{"formula": "Mg3RuGa3Ge2", "sg": "#189", "xc": "r2SCAN", "volume [Å^3/atom]": 17.2}
{"formula": "Mg2In5Bi4", "sg": "#10", "xc": "r2SCAN+rVV10", "theoretical SOC-corrected band gap [eV]": 0.00}
{"formula": "ZnIn6SnN8", "sg": "P-42m", "xc": "PET-OMat-S (machine-learned potential)", "remark": "without LO-TO splitting", "maximum zone-center phonon frequency (no LO-TO splitting) [cm⁻¹]": 593}
{"formula": "TlAu(IO3)4", "sg": "#5", "xc": "r2SCAN", "V_zz(Tl) [×10²¹ V/m²]": 6.11, "asymmetry parameter of the electric field gradient at Tl": 0.48}
{"formula": "Y3RhPt2Ga2Sn", "sg": "#38", "xc": "r2SCAN", "mean Bader basin volume V_Bader of Y [Å³]": 14.7, "mean Bader basin volume V_Bader of Rh [Å³]": 21.8, "mean Bader basin volume V_Bader of Pt [Å³]": 27.6, "mean Bader basin volume V_Bader of Ga [Å³]": 18.1, "mean Bader basin volume V_Bader of Sn [Å³]": 23.1}
{"formula": "Gd2V2O7", "sg": "Fd-3m", "case": "(110) surface, ending in GdVO3 over 2 O", "xc": "r2SCAN", "workfunction [eV]": 3.73}
{"formula": "Al2SnTe", "sg": "#122", "xc": "r2SCAN+rVV10", "Te 5s-band center vs. VBM (occupied states) [eV]": -12.04, "5p orbital population per Te atom (occupied states)": 4.3, "Te 5p-band center vs. VBM (occupied states) [eV]": -3.61}
{"formula": "Th2AlSi2", "sg": "#71", "xc": "r2SCAN", "Th-6d N(E_F) per eV per Th atom": 0.55, "Th-5f N(E_F) per eV per Th atom": 0.32, "Al-3p N(E_F) per eV per Al atom": 0.17, "Si-3p N(E_F) per eV per Si atom": 0.17}
{"formula": "C14 Laves phase ThMn2", "xc": "r2SCAN", "free-carrier plasma energy without interband screening [eV]": 2.67, "unscreened plasma energy (minimum over polarisation directions) [eV]": 2.54, "lowest plasmon excitation energy [eV]": 13.96, "plasmonic quality factor −ε_1/ε_2 at 633 nm": 0.28, "α_s (opaque sample) [%]": 35, "visible light transmittance of a 10 nm film [%]": 18}
{"formula": "HoZn3", "sg": "#62", "xc": "r2SCAN", "remark": "metallic, and in good metals electrons carry most of the heat", "electronic thermal conductivity from the Wiedemann–Franz law at 300 K [W/(m·K)]": 21, "B/G": 1.83, "longitudinal sound velocity [km/s]": 4.14, "transverse elastic wave velocity v_t [km/s]": 2.33, "mean sound speed [km/s]": 2.59, "Debye temp. [K]": 296, "minimum lattice contribution to the thermal conductivity [W/(m·K)]": 0.72}
{"formula": "KAgSiAs2", "sg": "#67", "xc": "HSE06", "theoretical energy band gap [eV]": 0.93}
{"formula": "CH5O3P", "sg": "#14", "xc": "r2SCAN+rVV10", "convex hull distance ΔE_hull [meV atom⁻¹]": 0.0, "cohesive energy (E_coh) [eV atom⁻¹]": 4.24, "density ρ [g/cm^3]": 1.72}
{"formula": "CsPt4O8", "sg": "#166", "xc": "r2SCAN", "Fermi-level density of states [per eV per atom]": 0.53}
{"formula": "La3SnN", "sg": "P63/mmc", "xc": "r2SCAN+rVV10", "ρλ along the worst axis [×10⁻¹⁶ Ω m²]": 32.3, "current spin polarization [%]": 13}
{"formula": "Mn2GeI6", "sg": "P-31m", "case": "sheet, 2 layers", "xc": "rVV10", "remark": "not the ground state", "cleavage energy [J/m^2]": 0.30}
{"formula": "CsTlPuCl6", "sg": "#9", "xc": "r2SCAN+U", "convex hull distance ΔE_hull [meV atom⁻¹]": 9, "density ρ [g/cm^3]": 4.51}
{"formula": "Y3PtAu2", "sg": "#123", "xc": "r2SCAN", "real permittivity ε′ at 633 nm": -4.1, "optical dielectric constant (imaginary part, 633 nm)": 4.7}
{"formula": "R-phase BiFeO3", "case": "-2% biaxial strain in the (11-20) plane", "xc": "PBEsol+DMFT", "largest paramagnetic-state d-shell local moment at long times [μB]": 4.676, "maximum equal-time d-shell moment [μB]": 4.705}
{"formula": "LaPuH2I4", "sg": "#187", "xc": "r2SCAN+rVV10 shifted to the HSE06 gap", "long-wavelength index of refraction": 2.14, "optical permittivity ε_opt": 4.59, "refractive index at a wavelength of 589 nm": 2.22, "Δn(λ → ∞)": 0.042, "birefringence value (Δn) at λ = 589 nm": 0.087, "Abbe coefficient": 12}
{"formula": "Hf3SiC", "sg": "#63", "case": "-0.8% biaxial strain in the (001) plane", "xc": "r2SCAN", "electronic DOS in a window of about ±0.2 eV centered on the Fermi energy [states/eV per atom]": 0.477, "energy relative to the unstrained structure [meV atom⁻¹]": 2.227, "direction-averaged in-plane stress σ_ip (positive for tension) [GPa]": -2.714}
{"formula": "ZrCu8In3", "sg": "#160", "xc": "r2SCAN", "mean imaginary part of the interband dielectric function from 800 to 2500 nm": 65}
{"formula": "vertical BiI3/InSe heterostructure of monolayers", "xc": "r2SCAN+rVV10 with HSE06 band edges", "remark": "this method failed a lab check: barrier for holes", "valence band offset E_v(InSe) − E_v(BiI3) [eV]": 0.319}
{"formula": "Ca3AlAs3", "sg": "#62", "case": "n-type conduction", "xc": "HSE06 + SOC", "Seebeck coefficient S at T = 900 K and doping concentration 1e+18 cm⁻³ [uV/K]": -550, "Seebeck coefficient S at T = 900 K and doping concentration 1e+19 cm⁻³ [uV/K]": -353, "Seebeck coefficient S at T = 900 K and doping concentration 1e+20 cm⁻³ [uV/K]": -167}
{"formula": "Mn3Se2S2", "sg": "#2", "xc": "r2SCAN", "volume [Å^3/atom]": 19.7}
{"formula": "Cs3(B12H12)I", "sg": "#166", "xc": "r2SCAN", "I 5p-band center vs. VBM (occupied states) [eV]": -0.28}
{"formula": "Pb8Fe3F24", "sg": "P-1", "xc": "HSE06", "theoretical energy band gap [eV]": 1.60}
{"formula": "Y8AsP4S3", "sg": "#166", "xc": "r2SCAN", "real permittivity ε′ at 633 nm": 5.6, "optical dielectric constant (imaginary part, 633 nm)": 1.8}
{"formula": "Bi9Sb", "sg": "Cm", "xc": "r2SCAN+rVV10", "bulk elastic modulus [GPa]": 35}
{"formula": "BiScCr2O6", "sg": "#146", "xc": "r2SCAN+U", "convex hull distance ΔE_hull [meV atom⁻¹]": 71, "density ρ [g/cm^3]": 6.69, "formation energy E_f calculated with spin–orbit coupling (SOC) [eV atom⁻¹]": -2.398}
{"formula": "Zn4HgTe5", "sg": "#160", "xc": "PBEsol0+SOC", "theoretical E_g^dir [eV]": 1.662}
{"formula": "coesite (SiO2)", "case": "n-type conduction", "xc": "HSE06 + SOC", "Seebeck coefficient S at T = 300 K and doping concentration 1e+18 cm⁻³ [uV/K]": -396, "Seebeck coefficient S at T = 300 K and doping concentration 1e+19 cm⁻³ [uV/K]": -206, "Seebeck coefficient S at T = 300 K and doping concentration 1e+20 cm⁻³ [uV/K]": -65}
{"formula": "(001)-oriented MnCo8 surface", "sg": "#139", "case": "6.9 Å film", "xc": "HSE06", "remark": "doubtful: the cells may be in different spin or electronic states, so their differences needn't come from the stated change", "workfunction [eV]": 4.02}